Simulation summary

According to r²SCAN+D3(BJ)+SOC, La6ZnGaIn4 (I4/mmm) has a cell volume V (Z = 2) of 694.3 Å³.

According to r2SCAN, Ti2ReB3 (Cmcm, no. 63) has a cell volume V (24 atoms) of 240.5 Å³ and a volume per atom of 10.02 Å³.

At the SevenNet-0+D3(BJ) (machine-learned potential) level, Ba2CaS3 (P-3m1, no. 164) shows a cell volume V (6 atoms) of 173.0 Å³.

At the rVV10 level, SnBiSbTe4 (R3m, no. 160) shows a cell volume V (hexagonal axes, 21 atoms) of 730.1 Å³ and a volume per atom of 34.77 Å³.

According to MACE-MPA-0 (machine-learned potential), CoGaAl2 (Cmcm, no. 63) has a cell volume V (Z = 4) of 225.3 Å³.

According to r²SCAN+D4, C2H4N3S2Cl (P-1, no. 2) has a cell volume V (Z = 2) of 309.8 Å³ and a volume per atom of 12.91 Å³.

At the PET-OMAD-S (machine-learned potential) level, TaVN2 (P3m1, no. 156) shows a cell volume V (Z = 2) of 92.03 Å³ and a volume per atom of 11.50 Å³.

At the PBE level, HfSn3O8 (Cmmm, no. 65) shows a cell volume V (Z = 2) of 311.7 Å³.

According to r2SCAN, ZnCd2S3 (Cmc21) has a cell volume V (24 atoms) of 558.5 Å³.

According to r²SCAN+rVV10, LiBiO2(OH)2 (P2_1/c, no. 14) has a cell volume V (16 atoms) of 148.6 Å³.

According to PBEsol, ordered In0.5Al0.5As (Pmn2_1, no. 31) has a cell volume V (8 atoms) of 203.0 Å³.

According to PBEsol, Gd4BiSbS4 (P4/mmm, no. 123) has a cell volume V of 263.9 Å³ and a number of formula units Z of 1.

At the PBEsol level, lead zirconium oxide (PbZrO3) (Amm2, no. 38) shows a cell volume V (10 atoms) of 143.8 Å³ and a volume per atom of 14.38 Å³.

At the OFR2 level, bcc barium metal shows a cell volume V of 123.5 Å³, a number of atoms in the cell of 2 and a volume per atom of 61.75 Å³.

At the LDA level, wurtzite zinc(II) selenide shows a cell volume V (4 atoms) of 86.68 Å³.

According to PET-MAD-S 1.6 (machine-learned potential), RbCaAs (P4/nmm, no. 129) has a cell volume V (Z = 2) of 209.9 Å³.

According to GFN1-xTB (tight binding), MoW2S9 (Cmmm, no. 65) has a cell volume V (Z = 2) of 660.5 Å³.

According to rev-vdW-DF2, MnNbCl6 (P-31m, no. 162) has a cell volume V (8 atoms) of 195.0 Å³.

According to r2SCAN, TiWCo2Ge2 (I-42d, no. 122) has a cell volume V of 348.5 Å³ and a number of formula units Z of 4.

According to PBEsol, MoAg (Pm-3m) has a cell volume V of 32.04 Å³ and a number of formula units Z of 1.

At the vdW-DF-cx level, L12 PdAu3 shows a cell volume V (4 atoms) of 65.84 Å³.

According to r2SCAN, CaYIr4 (F-43m) has a cell volume V of 427.0 Å³, a number of formula units Z of 4 and a volume per atom of 17.79 Å³.

According to PBEsol, barium cuprate (BaCuO2) (Cmmm, no. 65) has a cell volume V (Z = 4) of 238.0 Å³.

According to PBEsol, NbWTi4Si2C8 (Pm, no. 6) has a cell volume V (16 atoms) of 196.5 Å³.

According to r²SCAN+SOC, YScCS (R3m) has a cell volume V (hexagonal axes) of 205.5 Å³ and a number of atoms in the cell of 12.

According to HSE06, LaCd2SbO6 (Cm) has a cell volume V (20 atoms) of 269.8 Å³.

According to r2SCAN, BaPdZn2 (R-3m, no. 166) has a cell volume V (hexagonal axes) of 289.4 Å³, a number of atoms in the cell of 12 and a volume per atom of 24.11 Å³.

According to r2SCAN, Cu3RuO6 (R-3, no. 148) has a cell volume V (hexagonal axes, 60 atoms) of 603.6 Å³ and a volume per atom of 10.06 Å³.

At the vdW-DF-cx level, Pb2ZnTiO5 (P4mm, no. 99) shows a cell volume V of 125.5 Å³, a number of atoms in the cell of 9 and a volume per atom of 13.95 Å³.

According to PBE, HfSnO4 (I41md) has a cell volume V (24 atoms) of 305.7 Å³.

According to vdW-DF-C09, Pd3IrPt2Ge3 (Pm, no. 6) has a cell volume V of 137.1 Å³ and a number of atoms in the cell of 9.

According to r2SCAN, Ta2Co2Al (P4/mbm, no. 127) has a cell volume V of 142.3 Å³ and a number of formula units Z of 2.